According to evGW0 from r²SCAN, CdK$_4$As$_2$ (R$\bar{3}$m) has a least direct gap by evGW0 of 1.95 eV. At the evGW0 from r²SCAN level, MgGa2Se2S2 (R-3m) shows a least direct gap by evGW0 of 3.09 eV.